Simulation summary

r²SCAN gives AlBeRe2Si2 in P4mm a unit cell volume (Z = 1) of 75.96 Å³.
N12 predicts that MgZn4O5 in I4/m has a unit cell volume of 190.4 Å³, a number of formula units Z of 2 and a volume per atom of 9.521 Å³.